Calculated properties

Within HSE, C<sub>8</sub>H<sub>12</sub>O<sub>4</sub>S (P2<sub>1</sub>, no. 4) is found to have a theoretical least direct gap of 5.34 eV and a theoretical band gap with spin-orbit coupling of 5.29 eV.
Within HSE, K2ScF5 (C2/m) is found to have a theoretical least direct gap of 9.28 eV and a theoretical band gap with spin-orbit coupling of 9.24 eV.
C<sub>12</sub>H<sub>7</sub>Cl<sub>2</sub>NO<sub>6</sub> (Pc, no. 7) was studied in r2SCAN+rVV10, where its theoretical least direct gap equals 1.47 eV.
CuP<sub>3</sub>O<sub>8</sub> (C2/m, no. 12) was studied in HSE, where its theoretical least direct gap equals 4.31 eV and its theoretical band gap with spin-orbit coupling equals 4.10 eV.